{"formula": "LaNiAl", "sg": "C2/m", "xc": "HSE06", "unit-cell volume (Z = 4) [Å³]": 250.4}